Calculated properties

| formula | theory | remark | valence band offset Ev(BeTe) − Ev(SiGe) [eV] | conduction band offset Ec(BeTe) − Ec(SiGe) [eV] |
|---|---|---|---|---|
| F-43m BeTe(110) on F-43m SiGe(110) | r2SCAN+rVV10 with dielectric-dependent hybrid r2SCAN band edges | not checked against measurements | -0.92 | 0.79 |